When Co3Ni2Cu (P-3m1) (double counting: fixed, kelvin: 600) is calculated with PBEsol+DMFT at 600 K with a fixed double counting, the magnetic-ion contribution to the states at the poorer edge of the DMFT gap (0 if there is no gap or a wide band sets it) is 0.0 %.

We ran r2SCAN meta-GGA on Au₄LuSr (No. 123) and found that its formation energy per atom is -0.73 eV/atom.

We ran DFT-LDA on InN₂Sc (No. 160) (in the InAlN₂ lattice) and found that its calculated direct band gap is 1.898 eV.

We ran r2SCAN meta-GGA on AsCsMg (No. 129) and found that its theoretical density is 4.13 g/cm³, its E_compound − E_competing phases is -144 meV atom⁻¹ and its atomization energy per atom is 2.59 eV/atom.

We ran r2SCAN meta-GGA on Cs2FeVO5 (P21) and found that its largest atomic magnetic moment is 3.53 μ_B, its saturation magnetization is 0.00 T and its energy of the lowest non-ferromagnetic order relative to the ferromagnetic state is -287 meV per magnetic atom.

When antifluorite dilithium sulfide (-2.4% equibiaxial strain in (111)) is calculated with PBEsol on HSE06 bands + spin-orbit coupling, the isotropic average of the electron mobility at room temperature is 150.8 cm² V⁻¹ s⁻¹, the mean electron mobility in the plane of strain at room temperature is 154.2 cm² V⁻¹ s⁻¹ and the mobility of electrons along the normal to the strained plane at room temperature is 144.1 cm² V⁻¹ s⁻¹.

We ran HSE06@PBE on zinc-blende CdSe (F-43m) and found that its calculated bandgap is 1.37 eV. Experimentally, it has a band gap of 1.7 eV (zincblende, 300 K).

We ran PET-OMAD-S (machine-learned potential) on Al₂LiPd (No. 225) (remark: without LO-TO splitting) and found that its highest phonon wavenumber at q = 0 (without LO–TO splitting) is 421 cm⁻¹.